Task: estimate the PBEsol result for Sr2OBr2 (space group Ibam).
Answer: cell volume (20 atoms) 531.3 Å³ and volume per atom 26.57 Å³

Q: What does SOGGA11 give for Ba6Se4S (space group C2/m)?
A: The cell volume is 868.9 Å³, the number of formula units Z is 2 and the volume per atom is 39.50 Å³.

Q: What does SevenNet-l3i5+D3(BJ) (machine-learned potential) give for InAlAsSb (space group R3m)?
A: The cell volume (hexagonal axes) is 347.1 Å³ and the number of formula units Z is 3.

Task: estimate the SevenNet-0 (machine-learned potential) result for Ti3Mn (space group Pm-3m).
Answer: cell volume 61.23 Å³ and number of formula units Z 1

Task: estimate the PBEsol result for NiPtAl2 (space group P4/mmm).
Answer: cell volume 52.59 Å³ and number of formula units Z 1

Q: What does PBEsol give for Cu2InScO4 (space group P2/m)?
A: The cell volume is 105.5 Å³ and the number of formula units Z is 1.

Q: What does PET-OMat-S+D3(BJ) (machine-learned potential) give for In3AsSb2 (space group Pmm2)?
A: The cell volume (Z = 2) is 393.6 Å³.

Task: estimate the SCAN+rVV10 result for ordered LiIn0.5Ga0.5Te2 (space group I-4).
Answer: cell volume (16 atoms) 496.8 Å³ and volume per atom 31.05 Å³

Q: What does GAM give for rock-salt indium(III) nitride (space group Fm-3m)?
A: The cell volume (Z = 4) is 107.0 Å³ and the volume per atom is 13.37 Å³.

Task: estimate the PBEsol result for MgTi2O5 (space group Cmcm).
Answer: cell volume 418.5 Å³ and number of atoms in the cell 32

Q: What does PBEsol give for Ca2TiNbO6 (space group P4/mmm)?
A: The cell volume (10 atoms) is 120.3 Å³.

Q: What does PBEsol give for K2Li4LuScSb4 (space group C2/m)?
A: The cell volume (24 atoms) is 614.3 Å³.

Task: estimate the r2SCAN+rVV10 result for Ga8Te7Se5 (space group Pm).
Answer: cell volume 612.4 Å³ and number of atoms in the cell 20

Q: What does LDA give for hcp cadmium metal (space group P6_3/mmc)?
A: The cell volume is 39.88 Å³ and the number of atoms in the cell is 2.

Task: estimate the r2SCAN result for KBa2Mn2Bi5 (space group Cmcm).
Answer: cell volume (40 atoms) 1368 Å³

Q: What does PBEsol give for ThCr2Si2-type BaPd2As2 (space group I4/mmm)?
A: The cell volume (10 atoms) is 207.5 Å³ and the volume per atom is 20.75 Å³.